Task: estimate the r²SCAN+rVV10 result for LiBaPaSe₃ (lithium barium protactinium selenide) (P2₁/m).
Answer: V/N 27 A^3/atom

Task: estimate the r2SCAN meta-GGA result for BeGeN2 (I-42d).
Answer: V/N 9 A^3/atom

Task: estimate the DFT (PBEsol) result for Rb₃AuI₂ (rubidium gold iodide) (I4/mmm).
Answer: V/N 46 A^3/atom

Q: What does r²SCAN+U give for YCr4Cm3O12 (Pm)?
A: The V/N is 11 A^3/atom.

Task: estimate the DFT (PBEsol) result for Cs₂KRbSeS (I2₁2₁2₁).
Answer: V/N 42 A^3/atom

Q: What does MACE-MPA-0 (machine-learned potential) give for Sr₄PbS₅ (strontium lead sulfide) (I4/m)?
A: The V/N is 28 A^3/atom.

Q: What does r²SCAN+rVV10 give for RbTl2HoCl6 (R3)?
A: The V/N is 32 A^3/atom.

Task: estimate the PET-OMat-S (machine-learned potential) result for the Sr-Pt-Pd-Al compound Sr₂PtPd₃Al₄ (P-4m2).
Answer: V/N 20 A^3/atom